LDA predicts that Cd3SbI3 in Pm-3m has a calculated band gap of 0.00 eV.
r²SCAN+rVV10 predicts that monoclinic C11H11I2N5O4 in C2/c has a calculated band gap of 2.33 eV.
DD-r²SCANH with spin-orbit coupling gives tetragonal Li2SrSiO4 in I-42m a calculated band gap of 8.96 eV.
LDA gives orthorhombic Cu3VS2Te2 in Cmm2 a calculated band gap of 0.50 eV.
r2SCAN gives cubic NbFe5 in F-43m a calculated band gap of 0.00 eV.
HSE06 gives monoclinic C14H15NO5S in Cc a calculated band gap of 3.64 eV.
r2SCAN predicts that InBiSe2 in R-3m has a calculated band gap of 0.00 eV.
r²SCAN+rVV10 gives Tl4SClF in P21/m a calculated band gap of 1.53 eV.
HSE06 predicts that triclinic B3NO6 in P1 has a calculated band gap of 2.94 eV.
PBEsol predicts that CaBi2TiO6 in P-6m2 (remark: doubtful: two programs disagree under PBEsol) has a calculated band gap of 0.23 eV.
PBEsol predicts that Mg2AsP7 in P1 (-2% uniaxial strain along [001]) has a calculated band gap of 0.20 eV.
PBEsol predicts that triclinic ZnTl3AsSe4 in P1 (under biaxial strain of +0.5% in the (001) plane) (remark: doubtful: the gap is so narrow that the bands may be crossed or inverted) has a calculated band gap of 0.08 eV.